Formula	Symmetry	System	Theory	Remark	Result
Al3 Hf2 Mn1 Ti1	P6mm, hexagonal	-	r²SCAN	doubtful	lattice constant a 5.220 Å; lattice constant c 5.125 Å; density 7.423 g/cm³; mean distance to the nearest neighbour 2.668 Å; shortest distance from Hf to its first shell of neighbours 2.960 Å; longest distance from Hf to its first shell of neighbours 3.281 Å
As4 Hf2 Ni3 Pd1 Ti1	Pm, monoclinic	-	r²SCAN	-	plasma frequency 0.85 eV; rms Fermi velocity 2.19 ×10⁵ m/s; resistivity times mean free path 160 ×10⁻¹⁶ Ω m²; lowest plasma frequency 0.56 eV; highest plasma frequency 1.12 eV; resistivity times mean free path along best axis 94.6 ×10⁻¹⁶ Ω m²
As1 Pd1 Y1	Pnma, orthorhombic	-	r²SCAN	-	mean phonon frequency 138 cm-1; Debye temperature of the mean phonon frequency 265 K; widest phonon gap 0 cm-1; zero point energy 25.7 meV/atom; isochoric specific heat at 298 K 0.266 J/(g K)
Ga1 N1	-	Be_Ga-Va_N	HSE	-	metastable transition level above valence band (+2/+1) 1.11 eV; metastable transition level below conduction band (+2/+1) 2.08 eV; metastable transition level above valence band (+1/0) 0.89 eV; metastable transition level below conduction band (+1/0) 2.31 eV
2H-LiNbS2	P6_3/mmc, hexagonal	-	r2SCAN + spin-orbit coupling	The undoped crystal's own electrons and holes change the coefficient by 10 μV/K or more up to 10¹⁸ per cm³ at 900 K, and the second set's often at heavier doping and lower temperature too. Those values hang on the gap, and on giving electrons and holes the same relaxation time. r2SCAN usually makes a gap too narrow. HSE06 gives these bands a gap of 1.14 eV	undoped Seebeck coefficient (a, 600 K) 61 μV/K; undoped Seebeck coefficient (a, 900 K) 53 μV/K
MgCu8Sn3	P3m1	-	r²SCAN	-	plasma frequency 5.37 eV; rms Fermi velocity 7.81 ×10⁵ m/s; resistivity times mean free path 14.4 ×10⁻¹⁶ Ω m²; lowest plasma frequency 5.11 eV; highest plasma frequency 5.85 eV; resistivity times mean free path along best axis 12.0 ×10⁻¹⁶ Ω m²
Ag1 Cu1 In2 S4	I-42m, tetragonal	-	r²SCAN	-	hole mass (in the ab plane) 0.81 m_e; hole mass (along c) 1.1 m_e
N3 Sr2 Ta1	C2/c, monoclinic	point defect Va_Ta, in the growth environment that most promotes this defect	r2SCAN with HSE06 band edges	-	formation energy with Fermi level at valence band top (charge +3) 0.02 eV; formation energy with Fermi level at valence band top (charge +2) 1.52 eV; formation energy with Fermi level at valence band top (charge +1) 2.19 eV; formation energy with Fermi level at valence band top (charge 0) 3.87 eV; formation energy with Fermi level at valence band top (charge -1) 6.42 eV; formation energy with Fermi level at valence band top (charge -2) 9.18 eV
Al1 N1	-	Be_Al-Be_Al	HSE	-	metastable transition level above valence band (0/-1) 0.88 eV; metastable transition level below conduction band (0/-1) 4.72 eV
K4 La3 Np1 Se8	R-3m, rhombohedral	-	r2SCAN+rVV10	-	energy above hull 1 meV/atom; cohesive energy 4.71 eV/atom; density 4.76 g/cm³; formation energy with spin-orbit coupling -1.990 eV/atom
Dy3 Fe1 Ga1 S7	P6_3, hexagonal	-	r²SCAN	-	rms displacement along one axis at 298 K (Dy) 0.093 Å; rms displacement along one axis at 298 K (Fe) 0.107 Å; rms displacement along one axis at 298 K (Ga) 0.088 Å; rms displacement along one axis at 298 K (S) 0.090 Å
Au1 Br4 Cs8 I3	R-3m, rhombohedral	-	r2SCAN+rVV10	-	energy above hull 56 meV/atom; cohesive energy 2.96 eV/atom; density 4.04 g/cm³; formation energy with spin-orbit coupling -1.675 eV/atom
pyrophyllite dehydroxylate (Al2Si4O11)	-	n-type conduction	r2SCAN + spin-orbit coupling	-	Seebeck coefficient at 300 K (doping 1e+18 per cm³) -406 μV/K; Seebeck coefficient at 300 K (doping 1e+19 per cm³) -215 μV/K; Seebeck coefficient at 300 K (doping 1e+20 per cm³) -69 μV/K
Cd1 Cs1 Li1 Te2	I-4m2, tetragonal	-	r2SCAN+rVV10	-	volume 33 Å³ per atom
Ge2 K2 Mg2 O7	P-31m, trigonal	-	r²SCAN	-	mean electron mass 0.42 electron masses
I1 La2 Ru2	P6_3/mmc, hexagonal	99Ru Mössbauer spectroscopy	r2SCAN+rVV10	-	isomer shift against Ru metal (Ru) 0.33 mm/s; quadrupole coupling (Ru) 0.39 mm/s; field gradient Vzz (Ru) 5.05 ×10²¹ V/m²; field gradient's asymmetry (Ru) 0.00